First-principles data

crystal  space group  case  theory  Sommerfeld constant [mJ/(mol K²)]
IrRhCoCu(112̄0) surface  P3m1  4.0 Å film  PBEsol+DMFT  64.92
TiAu₂Ag₆  P1̄  on the lattice of MnAu2Ag6  PBEsol+DMFT  13.248